{"formula": "BaLa4Cu5O12", "sg": "P4/m", "xc": "r2SCAN", "antiferromagnetic-to-paramagnetic transition temperature [K]": 259, "mean-field critical temperature [K]": 459, "Weiss temperature θ_W [K]": -368, "total magnon bandwidth W_mag [meV]": 490, "max. magnon speed [km s⁻¹]": 190, "smallest spin wave velocity [km s⁻¹]": 73}
{"formula": "CrRh2Pd", "sg": "P4/mmm", "xc": "r2SCAN", "antiferromagnetic-to-paramagnetic transition temperature [K]": 843, "mean-field critical temperature [K]": 1340, "total magnon bandwidth W_mag [meV]": 317, "max. magnon speed [km s⁻¹]": 77}
{"formula": "Ni2FeGeO6", "sg": "P1", "xc": "r2SCAN+U", "antiferromagnetic-to-paramagnetic transition temperature [K]": 103, "mean-field critical temperature [K]": 168, "Weiss temperature θ_W [K]": 4.8, "total magnon bandwidth W_mag [meV]": 131, "max. magnon speed [km s⁻¹]": 4.0, "smallest spin wave velocity [km s⁻¹]": 2.9}
{"formula": "ordered K0.5Na0.5FeBr3", "sg": "C2/c", "xc": "r2SCAN+U+rVV10", "antiferromagnetic-to-paramagnetic transition temperature [K]": 11, "mean-field critical temperature [K]": 31, "Weiss temperature θ_W [K]": -35, "total magnon bandwidth W_mag [meV]": 4.1, "max. magnon speed [km s⁻¹]": 2.3, "smallest spin wave velocity [km s⁻¹]": 0.70}
{"formula": "Ba3Co2RuO9", "sg": "Cm", "xc": "r2SCAN", "antiferromagnetic-to-paramagnetic transition temperature [K]": 51, "mean-field critical temperature [K]": 119, "Weiss temperature θ_W [K]": -78, "total magnon bandwidth W_mag [meV]": 59, "max. magnon speed [km s⁻¹]": 9.8, "smallest spin wave velocity [km s⁻¹]": 4.6}
{"formula": "WO(PO4)", "sg": "C2/c", "xc": "r2SCAN+U", "antiferromagnetic-to-paramagnetic transition temperature [K]": 36, "mean-field critical temperature [K]": 51, "Weiss temperature θ_W [K]": -9.8, "total magnon bandwidth W_mag [meV]": 37, "max. magnon speed [km s⁻¹]": 9.4, "smallest spin wave velocity [km s⁻¹]": 6.6}
{"formula": "Rb2ReBr2Cl4", "sg": "I4/mmm", "xc": "r2SCAN+rVV10", "antiferromagnetic-to-paramagnetic transition temperature [K]": 31, "mean-field critical temperature [K]": 46, "Weiss temperature θ_W [K]": -85, "total magnon bandwidth W_mag [meV]": 11, "max. magnon speed [km s⁻¹]": 8.6, "smallest spin wave velocity [km s⁻¹]": 3.9}
{"formula": "FeSn(BO3)2", "sg": "P-1", "xc": "r2SCAN+U", "antiferromagnetic-to-paramagnetic transition temperature [K]": 2.9, "mean-field critical temperature [K]": 3.9, "Weiss temperature θ_W [K]": -2.4, "total magnon bandwidth W_mag [meV]": 0.60, "max. magnon speed [km s⁻¹]": 0.25, "smallest spin wave velocity [km s⁻¹]": 0.16}
{"formula": "double perovskite La2MnCrO6", "xc": "r2SCAN+U", "antiferromagnetic-to-paramagnetic transition temperature [K]": 55, "mean-field critical temperature [K]": 90, "Weiss temperature θ_W [K]": -48, "total magnon bandwidth W_mag [meV]": 17, "max. magnon speed [km s⁻¹]": 6.5, "smallest spin wave velocity [km s⁻¹]": 2.4}
{"formula": "Sc-Zr-Fe compound Sc2ZrFe", "sg": "Imm2", "xc": "r2SCAN", "antiferromagnetic-to-paramagnetic transition temperature [K]": 312, "mean-field critical temperature [K]": 454, "Weiss temperature θ_W [K]": 246, "total magnon bandwidth W_mag [meV]": 216, "max. magnon speed [km s⁻¹]": 45}
{"formula": "KMn3AlO8 (potassium manganese aluminum oxide)", "sg": "Cm", "xc": "r2SCAN+U", "antiferromagnetic-to-paramagnetic transition temperature [K]": 61, "mean-field critical temperature [K]": 111, "total magnon bandwidth W_mag [meV]": 36, "smallest spin wave velocity [km s⁻¹]": 1.2}
{"formula": "SrRhOsO6 (strontium rhodium osmium oxide)", "sg": "P312", "xc": "r2SCAN", "antiferromagnetic-to-paramagnetic transition temperature [K]": 34, "mean-field critical temperature [K]": 48, "Weiss temperature θ_W [K]": -4.5, "total magnon bandwidth W_mag [meV]": 29, "max. magnon speed [km s⁻¹]": 11, "smallest spin wave velocity [km s⁻¹]": 7.1}
{"formula": "LiAc3Mn2O9 (lithium actinium manganese oxide)", "sg": "P-3m1", "xc": "r2SCAN+U", "antiferromagnetic-to-paramagnetic transition temperature [K]": 30, "mean-field critical temperature [K]": 59, "Weiss temperature θ_W [K]": -98, "total magnon bandwidth W_mag [meV]": 11, "max. magnon speed [km s⁻¹]": 5.5, "smallest spin wave velocity [km s⁻¹]": 2.2}
{"formula": "CuTi2O5 (copper titanium oxide)", "sg": "C2/c", "xc": "r2SCAN+U", "antiferromagnetic-to-paramagnetic transition temperature [K]": 14, "mean-field critical temperature [K]": 51, "Weiss temperature θ_W [K]": -51, "total magnon bandwidth W_mag [meV]": 26, "max. magnon speed [km s⁻¹]": 14}
{"formula": "LaNiB3O7", "sg": "Cmme", "xc": "r2SCAN+U", "antiferromagnetic-to-paramagnetic transition temperature [K]": 13, "mean-field critical temperature [K]": 19, "Weiss temperature θ_W [K]": -20, "total magnon bandwidth W_mag [meV]": 5.0, "max. magnon speed [km s⁻¹]": 3.4, "smallest spin wave velocity [km s⁻¹]": 1.2}
{"formula": "Na5Gd4Si4O16F", "sg": "I-4", "xc": "r2SCAN", "antiferromagnetic-to-paramagnetic transition temperature [K]": 0.67, "mean-field critical temperature [K]": 2.5, "Weiss temperature θ_W [K]": -1.8, "total magnon bandwidth W_mag [meV]": 0.21, "max. magnon speed [km s⁻¹]": 0.045, "smallest spin wave velocity [km s⁻¹]": 0.02}
{"formula": "Na5OsO6 (sodium osmium oxide)", "sg": "C2/m", "xc": "r2SCAN", "antiferromagnetic-to-paramagnetic transition temperature [K]": 54, "mean-field critical temperature [K]": 75, "Weiss temperature θ_W [K]": 39, "total magnon bandwidth W_mag [meV]": 66, "max. magnon speed [km s⁻¹]": 12, "smallest spin wave velocity [km s⁻¹]": 5.1}
{"formula": "BaMnBr4", "sg": "I41/amd", "xc": "r2SCAN+U+rVV10", "antiferromagnetic-to-paramagnetic transition temperature [K]": 2.9, "mean-field critical temperature [K]": 3.8, "Weiss temperature θ_W [K]": -3.8, "total magnon bandwidth W_mag [meV]": 0.40}
{"formula": "FeTaMoO6 (iron tantalum molybdenum oxide)", "sg": "P4_2nm", "xc": "r2SCAN+U", "antiferromagnetic-to-paramagnetic transition temperature [K]": 82, "mean-field critical temperature [K]": 141, "Weiss temperature θ_W [K]": -20, "total magnon bandwidth W_mag [meV]": 76, "max. magnon speed [km s⁻¹]": 6.0, "smallest spin wave velocity [km s⁻¹]": 3.2}
{"formula": "Rb3FeF6 (rubidium iron fluoride)", "sg": "Fm-3m", "xc": "r2SCAN+U", "antiferromagnetic-to-paramagnetic transition temperature [K]": 1.1, "mean-field critical temperature [K]": 1.6, "Weiss temperature θ_W [K]": -1.6, "total magnon bandwidth W_mag [meV]": 0.16}
{"formula": "LaRuO4F", "sg": "C2/m", "xc": "r2SCAN", "antiferromagnetic-to-paramagnetic transition temperature [K]": 21, "mean-field critical temperature [K]": 44, "Weiss temperature θ_W [K]": -38, "total magnon bandwidth W_mag [meV]": 14, "max. magnon speed [km s⁻¹]": 5.8, "smallest spin wave velocity [km s⁻¹]": 2.7}
{"formula": "LiTlPdF6 (lithium thallium palladium fluoride)", "sg": "P4_2nm", "xc": "r2SCAN", "antiferromagnetic-to-paramagnetic transition temperature [K]": 1.5, "mean-field critical temperature [K]": 20, "Weiss temperature θ_W [K]": -20}
{"formula": "Y-Co-Zn compound Y3Co2Zn4", "sg": "C2/m", "xc": "r2SCAN", "antiferromagnetic-to-paramagnetic transition temperature [K]": 472, "mean-field critical temperature [K]": 580, "total magnon bandwidth W_mag [meV]": 366, "max. magnon speed [km s⁻¹]": 120}
{"formula": "RbCoO2", "sg": "I-42d", "xc": "r2SCAN", "antiferromagnetic-to-paramagnetic transition temperature [K]": 786, "mean-field critical temperature [K]": 1200, "total magnon bandwidth W_mag [meV]": 185, "max. magnon speed [km s⁻¹]": 60}